Computed values

orthorhombic BC2N (Pmm2, #25) by r2SCAN+D4 => electron effective mass for density of states calculations 0.51 m₀, minimum CB to CB+1 separation ΔE_min around the CBM 1.98 eV, effective electron mass mn* in the direction of lowest mass 0.32 m₀, largest principal value of the conduction-band effective mass tensor 1.16 m₀, energy separation to the next conduction band at the CBM 2.03 eV, hole density-of-states effective mass 0.69 m₀
Y2RhB6 (Pmma) by r2SCAN => net spin moment 0.00 μ_B/atom
Dy2CoRuO6 (P21/c) by r2SCAN => mass density 8.56 g/cm³, energy relative to competing phases 36 meV atom⁻¹
T2-Al2MgC2 (P-3m1, #164) by r2SCAN => mass density 2.98 g/cm³, energy relative to competing phases -35 meV atom⁻¹, E_coh 5.01 eV atom⁻¹